Computed values

Ti2Fe2Pt2GaAl (P-4m2) by r²SCAN -> closest Pt–Al contact distance 2.61 Å, closest Ti–Pt contact distance 2.61 Å, closest Fe–Ga contact distance 2.62 Å, closest Ti–Fe contact distance 2.62 Å
Mg-Ir-In compound MgIrIn (P42/mmc) by r²SCAN -> hyperbolic window width 0.00 eV, average interband ε₂ between 800 and 2500 nm 4.3
VCuNi (P-6m2) by HISS -> atomic volume 12 Å³/atom
Rb2PbHg2Te4 (C2/m) by r2SCAN+rVV10 -> formation energy -0.7 eV per atom
Im-3m Ta(110) on Fm-3m CaS(100) by r2SCAN+rVV10 with HSE06 band edges (remark: this method failed a lab check: a barrier's change between two metals on one substrate) -> n-type SBH 0.198 eV, p-type SBH 3.20 eV
anti-Ruddlesden-Popper Ba4Sb2O (I4/mmm) by r2SCAN + spin-orbit coupling (remark: The undoped crystal's own electrons and holes change the coefficient by 10 μV/K or more up to 10¹⁸ per cm³ at 900 K, and the second set's often at heavier doping and lower temperature too. Those values hang on the gap, and on giving electrons and holes the same relaxation time. r2SCAN usually makes a gap too narrow. HSE06 gives these bands a gap of 0.95 eV) -> undoped thermopower S at 600 K with relaxation time inversely proportional to the DOS -394 μV K⁻¹, undoped thermopower S at 900 K with relaxation time inversely proportional to the DOS -313 μV K⁻¹
chalcopyrite CuGaTe2 by r²SCAN (remark: doubtful: the differences between the cells may be largely numerical noise or rounding) -> orientation-averaged linear thermal expansion coefficient α_L(300 K) 9.261 10⁻⁶/K [observed: linear thermal expansion coefficient 6.9 10⁻⁶/K (chalcopyrite, 300 K)]
Nb-Ru-Rh-Cu compound NbRuRhCu (Pmmm) by r²SCAN -> magnetic moment 0.1 μ_B/atom
CaAsO2Cl (P21/m) by SevenNet-0 (machine-learned potential) -> atomic volume 19 Å³/atom
YGa2 (10-11) [P6/mmm]/MgAs4 (100) [P41212], coincidence cell 2 by r2SCAN+rVV10 (remark: this method failed a lab check: work of separation) -> ideal work of separation (W_sep) 1.04 J/m2
C12H11Br2HgN3O2 (P-1) by r2SCAN+rVV10 -> 5d-projected electron count per Hg site in the occupied bands 9.9, centre of gravity of the occupied Hg 5d states with respect to the top of the valence band -6.62 eV, 2p-projected electron count per C site in the occupied bands 2.6, centre of gravity of the occupied C 2p states with respect to the top of the valence band -5.39 eV, 2p-projected electron count per O site in the occupied bands 4.4, centre of gravity of the occupied O 2p states with respect to the top of the valence band -4.00 eV
Hf-V-Al compound HfVAl (Cmcm) by r²SCAN -> 5d-projected electron count per Hf site in the occupied bands 3.2, hafnium 5d band centre (filled states only, Fermi level at zero) -1.86 eV, 3d-projected electron count per V site in the occupied bands 3.9, vanadium 3d band centre (filled states only, Fermi level at zero) -1.16 eV, 3p-projected electron count per Al site in the occupied bands 2.4, aluminum 3p band centre (filled states only, Fermi level at zero) -2.51 eV
KPb2LaCl8 (Pmmm) by HSE06 -> calculated bandgap 4.3 eV
Sc31InO32(O2)16 (Cm) by HSE06 -> calculated bandgap 5.3 eV
V-Mn-Ir compound V2MnIr3 (Cmmm) by r²SCAN -> V 3d projected DOS at the Fermi level (states/eV per V atom) 0.76, Mn 3d projected DOS at the Fermi level (states/eV per Mn atom) 0.42, Ir 5d projected DOS at the Fermi level (states/eV per Ir atom) 0.39
SrCaNiSi (R3m) by r2SCAN+rVV10 -> plasma energy 3.30 eV, √⟨v_F²⟩ 3.98 ×10⁵ m/s, ρ_0λ product 21.4 ×10⁻¹⁶ Ω m², minimum plasma frequency 1.47 eV, maximum plasma frequency 3.90 eV, best-axis ρλ 16.2 ×10⁻¹⁶ Ω m²
Cs2LaTa6O3Br15 (P-31c) by r2SCAN+rVV10 -> n-type DOS effective mass 3.8 mₑ, effective density of states in the conduction band at 300 K 1.8e+20 cm⁻³, energy offset of the second conduction band from the first 0.00 eV, valence-band hole effective mass 24 mₑ, hole density-of-states effective mass 14 mₑ, valence band effective density of states N_v at 300 K 1.3e+21 cm⁻³
Sc-Rh compound Sc7Rh3 (P63mc) by r²SCAN -> rhodium electric field gradient (V_zz) 9.68 ×10²¹ V/m², η_Q(Rh) 0.15
Zr-Cr-Ag compound Zr2CrAg (P4/mmm), -1% (001) biaxial strain by r²SCAN -> atomic volume 18 Å³/atom
ZnCN2 (I-42d), Ga substituting for Zn, 1 in 12 by LDA (remark: doubtful: it includes the strain energy of another functional's geometry) -> substitution energy 1.6 eV
SrHfO3 (Cmcm) by r²SCAN -> energy offset between the first and second valence bands 0.01 eV
quartz (SiO2) (P3221), Na-C pair (Na_i–C_O) by r²SCAN (remark: C_O–Na_i(+2) may not be converged) -> E_bind ((C_O–Na_i)²⁺ formed from C_O⁺ + Na_i⁺, energy released on pairing) -0.22 eV
Zr5Ti4Ir4 (I4/m) by r²SCAN -> resistivity–mean free path product along the worst axis 27.1 ×10⁻¹⁶ Ω m²
strontium calcium phosphide (Sr2CaP2) (Ibam), native Sr interstitial (Sr_i) by r2SCAN+rVV10 with HSE06 band edges (remark: further charges may be stable) -> transition level ε(2+/0) measured from the VBM 1.60 eV, transition level ε(2+/0) measured down from the CBM 0.36 eV
niobium sulfide (NbS) (P3m1), Cu replacing Nb (Cu_Nb), substituted fraction x = 1/18 by vdW-DF3-opt1 (remark: doubtful: it includes the strain energy of another functional's geometry) -> substitution energy 1.6 eV
VMoB3 (Amm2), 1 + 1 superlattice by r²SCAN -> calculated bandgap 0.0 eV
Ca-Hg compound CaHg2 (P6/mmm) by r²SCAN -> Ca 3d projected DOS at the Fermi level (states/eV per Ca atom) 0.54, Hg 5d projected DOS at the Fermi level (states/eV per Hg atom) 0.008
rubidium copper cobalt bromide (RbCuCoBr5) (C2/c) by r2SCAN+U+rVV10 -> convex hull distance ΔE_hull 45 meV/atom, mass per unit volume 4.24 g/cm3
Ca2GaSn (Amm2), pair: Ga Sn by PET-MAD, in a cluster expansion on structures that the potential relaxed and DFT didn't -> anti-site defect concentration at T = 1000 K (MLIP-trained CE) 50 %, E_ord (MLIP-CE) 9 meV/atom
ScRhTe (F-43m) by r2SCAN+rVV10 -> G-modulus 53 GPa, elastic modulus (E) 140 GPa
SiGe, V migration by the interstitial mechanism, ordered zinc-blende, charge +2, unpaired electrons: 3 by HSE06 -> 3D migration barrier 1.45 eV
Mg3Cr2O7 (Cmc21) by r2SCAN+U with independent particles and r2SCAN+U's gap, at long wavelengths -> long-wavelength birefringence in the independent-particle approximation 0.316, independent-particle refractive index in the long-wavelength limit 2.69